Computed values

* PbTl (P4/mmm): r2SCAN bulk modulus 38 GPa
* Ag2InSrZn (Imm2): r2SCAN bulk modulus 56 GPa